First-principles data

EuYbSn (P63/mmc), 119Sn Mössbauer spectrum / r²SCAN / δIS (Sn, rel. to CaSnO3 or SnO2): 1.76 mm/s / Sn quadrupole splitting: -0.43 mm/s / zz component of the Sn electric-field-gradient tensor in its principal axis system: 5.24 ×10²¹ V/m² / quadrupole asymmetry parameter for tin: 0.00